C11H6Li2N6O in Ima2 by r2SCAN+rVV10 -> mean atomic volume 13 Å³ per atom
Sr2Ga2Te5 in P2_1/c by the learned potential PET-MAD, at its own relaxed structure and not DFT's -> mean atomic volume of the MLFF-optimized structure 34.13 Å³ per atom, formation energy ΔE_f with structures relaxed and evaluated by a machine-learned interatomic potential -1.129 eV atom⁻¹, ΔE_MLIP vs. competing phases (all phases MLIP-relaxed) 39 meV/atom
LiDy4Al2TaO12 in P-1 by r2SCAN+rVV10 -> E_form -3.6 eV atom⁻¹
ordered Hf0.5Ti0.5RhBi in Pm by r2SCAN meta-GGA -> stiffness matrix element C11 205 GPa, stiffness matrix element C12 104 GPa, stiffness matrix element C13 103 GPa, stiffness matrix element C22 206 GPa, stiffness matrix element C23 102 GPa, stiffness matrix element C33 208 GPa
ordered SnS1.5Te0.5 in C2/m by HSE03 -> calculated bandgap 1.0 eV
SrTiO3 in Imma, Cl incorporated on the O sublattice (ClO), 8g (0.25, 0.51, 0.25) by r2SCAN with HSE06 band edges (remark: further charges may be stable; By its imaginary polar vibration the perfect crystal would distort at 0 K, and these numbers are for the undistorted form) -> (+/0) CTL above the VBM 3.38 eV, (+/0) CTL below the CBM 0.00 eV
KCaPuF6 in P-31c by r2SCAN+U -> average QTAIM charge of K 0.91 e, average QTAIM charge of Ca 1.68 e, average QTAIM charge of Pu 2.30 e, average QTAIM charge of F -0.81 e
Mn2CN in P-6m2 by r2SCAN meta-GGA -> E_form 0.0 eV atom⁻¹
Pd3Te4 in Fd-3m by PBEsol + spin-orbit coupling -> superconducting gap Δ 0.078 meV, London penetration depth λ_L 68 nm, superconducting coherence length 770 nm, γ (with electron-phonon mass enhancement) 16 mJ/(K² mol of formula units), total DOS at the Fermi level (both spins) 0.64 per eV per atom, plasma frequency ω_p 3.5 eV
MgRu2P2 in I4/mmm by r2SCAN meta-GGA -> mean atomic volume 15 Å³ per atom
Fe5CoGa2 in Pbam by r2SCAN meta-GGA -> ⟨ε_2^inter⟩ (λ = 800–2500 nm) 47.4, mean absorption cross section per unit volume of a small sphere in water at wavelengths from 700 to 1350 nm 3.6 μm² per μm³, mean absorption cross section per unit volume of a small sphere in water at wavelengths from 400 to 700 nm 15.7 μm² per μm³
Bi4GeSe7 in P-3m1 by r2SCAN+D4 -> E_form -0.4 eV atom⁻¹